wurtzite BeO, temperature: 300, grain: 20 by Boltzmann equation in r²SCAN+rVV10 → directionally averaged lattice thermal conductivity κL at 300 K from the r2SCAN phonon BTE 392.58 W/m·K, lattice thermal conductivity along the least conductive direction at 300 K (BTE, r2SCAN) 390.26 W/m·K, ratio of maximum to minimum directional lattice thermal conductivity at 300 K from the Boltzmann transport equation with the r2SCAN functional 1.01, mean fractional phonon linewidth at T = 300 K from r²SCAN Boltzmann transport calculations 0.20 %, off-diagonal share of the lattice thermal conductivity at 300 K from r2SCAN Boltzmann transport 0.00 %, mean phonon thermal conductivity κph at 300 K and 20 nm grain size calculated using r2SCAN with van der Waals corrections 56.4 W/m·K; vs experiment: thermal conductivity = 2.5 W/(cm K) (approximate)
TiNbC in R3m, (11-20) surface plane, 7.7 Å film by optPBE-vdW → density of states N(E) averaged over approximately EF ± 0.2 eV 0.965 states/eV per atom